First-principles data

NdGa3(BO3)4 (R32) was studied in DFT-r2SCAN (remark: signs depend on the cell's orientation), where its frequency-doubling coefficient d11 equals 2.22 pm/V.
La2AsS (P4/mmm, no. 123) was studied in r2SCAN+rVV10, where its V_zz at the As nucleus equals 0.69 ×10²¹ V/m², its η_Q(As) equals 0.00, its absolute value of eQV_zz/h at the arsenic nucleus equals 5.15 MHz, its position of the highest-frequency peak in the arsenic NQR spectrum equals 2.58 MHz, its V_zz at the S nucleus equals -0.72 ×10²¹ V/m² and its η_Q(S) equals 0.00.
ordered Zr0.8Ti0.2Rh (P4/mmm, no. 123) was studied in DFT-r2SCAN, where its bandwidth of hyperbolic dispersion equals 0.00 eV and its absorptive part ε_2 of the interband dielectric function averaged from 800 to 2500 nm equals 31.
Within r2SCAN with HSE06 band edges, a barium-site vacancy (VBa) in BaAl2(P2O7)2 (P-1, no. 2) is found to have an emission linewidth at room temperature for electron capture by the -1 charge state of 0.87 eV.
a (110)-oriented Fe2Al3Si surface (Fd-3m, no. 227) (a half layer of Fe termination above 2 Al) was studied in DFT-r2SCAN, where its work function φ equals 4.4 eV.
Within r2SCAN+rVV10, a-Zr0.51Hf0.49OxNy (N/(N+O) = 0.34) (remark: a learned potential made the glass) is found to have a density ρ of 7.810 g/cc, an elastic modulus of 161.804 GPa, an average cation coordination number of 6.167, an average distance between bonded atoms of 2.143 Å and an energy of formation ΔE_f of -2.980 eV per atom.
Within r2SCAN+rVV10, ZnF2·4H2O (Pca2_1, no. 29) is found to have an electron effective mass m_n* (density of states) of 0.50 mₑ, an effective density of states in the conduction band at room temperature of 8.9e+18 per cm³, a ΔE to next CB of 0.92 eV, an effective mass of a hole (m*_h) of 7.1 mₑ, a valence-band density-of-states effective mass of 11 mₑ and an effective valence band density of states (300 K) of 8.7e+20 per cm³.
a-Te66Ge34 was studied in r2SCAN+rVV10 (remark: a learned potential made the glass; its conductivities tend to be high), where its Cahill minimum lattice thermal conductivity at room temperature equals 0.26 W/mK, its high-temperature minimum thermal conductivity (Cahill model) equals 0.26 W/mK, its v_L equals 2.35 km/s and its shear wave velocity equals 1.27 km/s.